Within GGA-PBE, P2O5 [Fdd2] is found to have a unit cell volume of 769.4 Å³ and a number of formula units Z of 8.

tetragonal Cs<sub>6</sub>Mn<sub>2</sub>O<sub>5</sub> [No. 136] was studied in PBE+U, where its unit cell volume (Z = 2) equals 721.0 Å³ and its volume per atom equals 27.73 Å³.

Within MACE-MPA-0 (machine-learned potential), tetragonal Mo<sub>3</sub>NbTa<sub>2</sub> [No. 139] is found to have a unit cell volume of 406.1 Å³ and a number of atoms in the cell of 24.

orthorhombic Bi<sub>2</sub>MgPdRh<sub>2</sub> [No. 65] was studied in r²SCAN, where its unit cell volume (12 atoms) equals 252.0 Å³.